Crystal; Space group; Theory; Result
ScCuS2; P-421m; r2SCAN+D3(BJ); "unit cell volume 139.0 Å³; number of formula units Z 2"
MnPd3PtNi3; P-4m2; PET-OMat-S (machine-learned potential); unit cell volume (Z = 1) 108.2 Å³
Sn4InSb3Se10; Pm; DFT-PBEsol; "unit cell volume (18 atoms) 488.7 Å³; volume per atom 27.15 Å³"
Cd2SiTe4; I-4; DFT (r2SCAN); "unit cell volume (Z = 2) 464.8 Å³; volume per atom 33.20 Å³"